Formula & Symmetry & Method & Unit-cell volume [Å³] & Number of formula units Z \\
\hline
HfSb2 (hafnium diantimonide) & C2/m & r²SCAN+rVV10 & 1165 & 16 \\